crystal; space group; system; method; result
Mo2WTe6; P-6m2, hexagonal; -; r2SCAN+rVV10 shifted to the HSE06 gap; "long-wavelength limit of the optical refractive index n∞ 3.76; clamped-ion dielectric permittivity ε(∞) 14.1; refractive index at 589 nm 4.76; zero-frequency electronic birefringence Δn(0) 0.826; birefringence at a wavelength of 589 nm 1.429; direct optical absorption onset E_onset at 1 μm⁻¹ 1.44 eV"
MnCN2; R-3m, rhombohedral; Ge(N) defect, site fraction 1/16; DFT-PBEsol; energy of substitution 4.17 eV